DFT results

HfMn6Al6 (Imm2) / r2SCAN / formation energy relative to the convex hull 66 meV/atom / cohesive energy 3.91 eV per atom / DOS at the Fermi level 0.37 per eV per atom / γ_band 11.4 mJ/(mol K²) / calculated density 5.79 g/cm^3 / E_form (SOC) -0.275 eV per atom
Rh4Pd2In2C (P4/mmm) / r2SCAN / formation energy relative to the convex hull 41 meV/atom / cohesive energy 4.99 eV per atom / DOS at the Fermi level 0.79 per eV per atom / γ_band 16.83 mJ/(mol K²) / calculated density 10.97 g/cm^3
Ba3NiZn2 (Pnma) / r2SCAN / formation energy relative to the convex hull 67 meV/atom / cohesive energy 2.38 eV per atom / DOS at the Fermi level 0.88 per eV per atom / γ_band 12.48 mJ/(mol K²) / calculated density 4.72 g/cm^3
Pt2ZnAl2 (P-3m1) / r2SCAN / formation energy relative to the convex hull 20 meV/atom / cohesive energy 4.91 eV per atom / DOS at the Fermi level 0.29 per eV per atom / γ_band 3.45 mJ/(mol K²) / calculated density 10.61 g/cm^3 / E_form (SOC) -0.880 eV per atom
Sr2Au3In4Sn (P-4m2) / r2SCAN / formation energy relative to the convex hull 36 meV/atom / cohesive energy 3.24 eV per atom / DOS at the Fermi level 0.39 per eV per atom / γ_band 9.3 mJ/(mol K²) / calculated density 8.68 g/cm^3 / E_form (SOC) -0.579 eV per atom
GdMg2Cu9 (P63/mmc) / r2SCAN / formation energy relative to the convex hull 0.0 meV/atom / cohesive energy 3.70 eV per atom / DOS at the Fermi level 0.40 per eV per atom / γ_band 11.3 mJ/(mol K²) / calculated density 7.52 g/cm^3
La3GaN (Pm-3m) / r2SCAN+rVV10 / formation energy relative to the convex hull 0.0 meV/atom / cohesive energy 5.08 eV per atom / DOS at the Fermi level 0.44 per eV per atom / γ_band 5.25 mJ/(mol K²) / calculated density 6.45 g/cm^3
Sr2Zn6Ge3 (P-62m) / r2SCAN / formation energy relative to the convex hull 10 meV/atom / cohesive energy 2.57 eV per atom / DOS at the Fermi level 0.19 per eV per atom / γ_band 4.8 mJ/(mol K²) / calculated density 5.97 g/cm^3
CrB-type strontium monosilicide (SrSi) / r2SCAN / formation energy relative to the convex hull 0.0 meV/atom / cohesive energy 3.78 eV per atom / DOS at the Fermi level 0.28 per eV per atom / γ_band 1.32 mJ/(mol K²) / calculated density 3.47 g/cm^3 [lab value: density = 3.47 g/cm³ (CrB type (CaSi isotype), single crystal, X-ray density)]
BaCu3Zn (P21/m) / r2SCAN / formation energy relative to the convex hull 45 meV/atom / cohesive energy 3.10 eV per atom / DOS at the Fermi level 0.49 per eV per atom / γ_band 5.70 mJ/(mol K²) / calculated density 6.08 g/cm^3
MgWPt6 (Fm-3m) / r2SCAN / formation energy relative to the convex hull 12 meV/atom / cohesive energy 5.94 eV per atom / DOS at the Fermi level 0.67 per eV per atom / γ_band 12.64 mJ/(mol K²) / calculated density 18.9 g/cm^3 / E_form (SOC) -0.450 eV per atom
Sc7Rh2Te2 (Imm2) / r2SCAN / formation energy relative to the convex hull 4 meV/atom / cohesive energy 4.87 eV per atom / DOS at the Fermi level 0.74 per eV per atom / γ_band 19.1 mJ/(mol K²) / calculated density 5.31 g/cm^3 / E_form (SOC) -0.899 eV per atom
Ti4Ir3Pd (Pmma) / r2SCAN / formation energy relative to the convex hull 37 meV/atom / cohesive energy 6.36 eV per atom / DOS at the Fermi level 0.83 per eV per atom / γ_band 15.76 mJ/(mol K²) / calculated density 12.07 g/cm^3 / E_form (SOC) -0.827 eV per atom
CaFe3Si2 (P6/mmm) / r2SCAN / formation energy relative to the convex hull 96 meV/atom / cohesive energy 4.49 eV per atom / DOS at the Fermi level 0.64 per eV per atom / γ_band 9.06 mJ/(mol K²) / calculated density 5.00 g/cm^3
YMn3Pd12 (P4/mmm) / r2SCAN / formation energy relative to the convex hull 16 meV/atom / cohesive energy 4.42 eV per atom / DOS at the Fermi level 0.77 per eV per atom / γ_band 29.0 mJ/(mol K²) / calculated density 10.28 g/cm^3
La3Y2Ir2 (C2/m) / r2SCAN / formation energy relative to the convex hull 57 meV/atom / cohesive energy 5.48 eV per atom / DOS at the Fermi level 0.83 per eV per atom / γ_band 13.72 mJ/(mol K²) / calculated density 7.94 g/cm^3 / E_form (SOC) -0.567 eV per atom
La4ScMg5 (P4/mmm) / r2SCAN / formation energy relative to the convex hull 28 meV/atom / cohesive energy 2.92 eV per atom / DOS at the Fermi level 0.80 per eV per atom / γ_band 18.8 mJ/(mol K²) / calculated density 4.03 g/cm^3
SrPtGe2 (Cmcm) / r2SCAN / formation energy relative to the convex hull 0.0 meV/atom / cohesive energy 4.60 eV per atom / DOS at the Fermi level 0.42 per eV per atom / γ_band 4.00 mJ/(mol K²) / calculated density 8.18 g/cm^3 / E_form (SOC) -0.782 eV per atom
ErGa3 (Pm-3m) / r2SCAN / formation energy relative to the convex hull 16 meV/atom / DOS at the Fermi level 0.42 per eV per atom / γ_band 3.92 mJ/(mol K²) / calculated density 8.41 g/cm^3
WMnPd6 (P4/mmm) / r2SCAN / formation energy relative to the convex hull 16 meV/atom / cohesive energy 4.69 eV per atom / DOS at the Fermi level 0.30 per eV per atom / γ_band 5.76 mJ/(mol K²) / calculated density 12.23 g/cm^3 / E_form (SOC) -0.210 eV per atom
CaAu3Al2 (Pnma) / r2SCAN / formation energy relative to the convex hull 8 meV/atom / cohesive energy 3.91 eV per atom / DOS at the Fermi level 0.37 per eV per atom / γ_band 5.22 mJ/(mol K²) / calculated density 9.46 g/cm^3 / E_form (SOC) -0.682 eV per atom
AgAu6Ga (Amm2) / r2SCAN / formation energy relative to the convex hull 49 meV/atom / cohesive energy 3.32 eV per atom / DOS at the Fermi level 0.26 per eV per atom / γ_band 4.88 mJ/(mol K²) / calculated density 16.31 g/cm^3 / E_form (SOC) -0.041 eV per atom
BaLa8Co4 (I4/m) / r2SCAN / formation energy relative to the convex hull 86 meV/atom / cohesive energy 4.00 eV per atom / DOS at the Fermi level 0.75 per eV per atom / γ_band 22.9 mJ/(mol K²) / calculated density 5.94 g/cm^3
SrAg2Ga3 (Cmcm) / r2SCAN / formation energy relative to the convex hull 85 meV/atom / cohesive energy 2.95 eV per atom / DOS at the Fermi level 0.21 per eV per atom / γ_band 3.00 mJ/(mol K²) / calculated density 6.77 g/cm^3
Pd5SbSe (P4/mmm) / r2SCAN / formation energy relative to the convex hull 79 meV/atom / cohesive energy 3.94 eV per atom / DOS at the Fermi level 0.66 per eV per atom / γ_band 10.92 mJ/(mol K²) / calculated density 10.31 g/cm^3 / E_form (SOC) -0.282 eV per atom
CoIrCuGe (F-43m) / r2SCAN / formation energy relative to the convex hull 117 meV/atom / cohesive energy 4.96 eV per atom / DOS at the Fermi level 0.27 per eV per atom / γ_band 2.56 mJ/(mol K²) / calculated density 12.71 g/cm^3 / E_form (SOC) -0.041 eV per atom
ScCu3Zn6 (P21/c) / r2SCAN / formation energy relative to the convex hull 56 meV/atom / cohesive energy 2.62 eV per atom / DOS at the Fermi level 0.34 per eV per atom / γ_band 8.1 mJ/(mol K²) / calculated density 7.26 g/cm^3
YMg2Ga2 (I4/mmm) / r2SCAN / formation energy relative to the convex hull 15 meV/atom / cohesive energy 3.09 eV per atom / DOS at the Fermi level 0.31 per eV per atom / γ_band 3.65 mJ/(mol K²) / calculated density 4.35 g/cm^3
SrLa3Zn2 (P4/mmm) / r2SCAN / formation energy relative to the convex hull 41 meV/atom / cohesive energy 2.94 eV per atom / DOS at the Fermi level 0.53 per eV per atom / γ_band 7.56 mJ/(mol K²) / calculated density 5.30 g/cm^3
PdPtGe2 (P21/m) / r2SCAN / formation energy relative to the convex hull 0.0 meV/atom / cohesive energy 4.85 eV per atom / DOS at the Fermi level 0.26 per eV per atom / γ_band 2.44 mJ/(mol K²) / calculated density 11.37 g/cm^3 / E_form (SOC) -0.446 eV per atom
Ti12Al3Sn (Pmmm) / r2SCAN / formation energy relative to the convex hull 55 meV/atom / cohesive energy 4.64 eV per atom / DOS at the Fermi level 1.08 per eV per atom / γ_band 40.6 mJ/(mol K²) / calculated density 4.62 g/cm^3 / E_form (SOC) -0.253 eV per atom
Cs3Ce3SnS8 (R-3m) / r2SCAN+rVV10 / formation energy relative to the convex hull 58 meV/atom / cohesive energy 4.68 eV per atom / DOS at the Fermi level 0.81 per eV per atom / γ_band 28.8 mJ/(mol K²) / calculated density 4.13 g/cm^3 / E_form (SOC) -1.780 eV per atom